First-principles data

According to r2SCAN, InZr$_4$Ge$_7$ (No. 119) has a mean imaginary part of the interband dielectric function from 800 to 2500 nm of 36.